First-principles data

compound; theory; result
Ca2Ge(100) covered by SiC2N4(100); r2SCAN+rVV10; shortest interatomic distance across the interface 2.34 Å
R-3m As(0001) on P63/mmc WS2(0001); r2SCAN+rVV10; "shortest interatomic distance across the interface 3.54 Å; interface dipole -0.06 eV"
HgCdTe2(001) [zincblende (100)] covered by rock-salt NbN(100); r2SCAN+rVV10; "shortest interatomic distance across the interface 2.85 Å; interface dipole -0.954 eV"
Ba3As2O8(0001) covered by V3B4(001), lattice match 2; r2SCAN+rVV10; "shortest interatomic distance across the interface 2.20 Å; interface dipole 4.43 eV"